Computed values

1. RbHS [#63], (001) in-plane biaxial strain of +1%: BEEF-vdW strain-induced change in total energy 0.254 meV atom⁻¹, mean in-plane stress σ∥ (positive = tensile) 0.215 GPa
2. SiO2 [#20], uniaxial [001] strain of +4.5%, laterally clamped: PBEsol strain-induced change in total energy 4.609 meV atom⁻¹, longitudinal stress in uniaxial tension (+) or compression (−) 2.836 GPa
3. PtAu5 [#189], -2% strain applied along the [1-100] axis: PET-MAD-S 1.6 (machine-learned potential) strain-induced change in total energy 2.274 meV atom⁻¹, longitudinal stress in uniaxial tension (+) or compression (−) -2.098 GPa
4. full-Heusler ZrCo2Ga, (001) in-plane biaxial strain of -2%: LDA (remark: doubtful) strain-induced change in total energy 1.310 meV atom⁻¹, mean in-plane stress σ∥ (positive = tensile) 0.585 GPa
5. KYS2 [#166], (11-20) in-plane biaxial strain of +2%: r²SCAN+D3(BJ)-ATM strain-induced change in total energy 6.307 meV atom⁻¹, mean in-plane stress σ∥ (positive = tensile) 1.920 GPa
6. MnFe4Pd2Ni [P4/mmm], +1.2% uniaxial strain along [100]: PET-OMat-S (machine-learned potential) strain-induced change in total energy 1.546 meV atom⁻¹, longitudinal stress in uniaxial tension (+) or compression (−) 3.233 GPa
7. ordered Sc0.5Al0.5N [#166], (0001) in-plane biaxial strain of +1%: r2SCAN strain-induced change in total energy 3.345 meV atom⁻¹, mean in-plane stress σ∥ (positive = tensile) 5.657 GPa
8. skutterudite IrSb3, (111) in-plane biaxial strain of -2.4%: PBEsol strain-induced change in total energy 18.81 meV atom⁻¹, mean in-plane stress σ∥ (positive = tensile) -5.180 GPa
9. Cu2CdPbS2Se2 [#5], under +2.4% shear between [010] and [100]: HSE03 strain-induced change in total energy 1.355 meV atom⁻¹, shear stress component 0.758 GPa
10. Ba2TiSnO6 [#225], -2.25% biaxial (001) strain at constant perpendicular cell length: PBEsol strain-induced change in total energy 18.78 meV atom⁻¹, mean in-plane stress σ∥ (positive = tensile) -10.28 GPa
11. Mg5ZnO6 [R32], +0.5% biaxial strain in the (0001) plane: PBEsol strain-induced change in total energy 0.358 meV atom⁻¹, mean in-plane stress σ∥ (positive = tensile) 1.235 GPa
12. L1₂-ordered Pt3Ag, (001) in-plane biaxial strain of +0.8%: SevenNet-l3i5 (machine-learned potential) strain-induced change in total energy 0.899 meV atom⁻¹, mean in-plane stress σ∥ (positive = tensile) 1.077 GPa
13. Fe3CoSi4 [R3], +3.6% biaxial strain in the (0001) plane: MACE-MPA-0 (machine-learned potential) strain-induced change in total energy 32.08 meV atom⁻¹, mean in-plane stress σ∥ (positive = tensile) 12.35 GPa
14. 3R-MoSe2 [#160], -2% strain applied along the [0001] axis: PET-OMat-S+D3(BJ) (machine-learned potential) strain-induced change in total energy 1.423 meV atom⁻¹, longitudinal stress in uniaxial tension (+) or compression (−) -1.224 GPa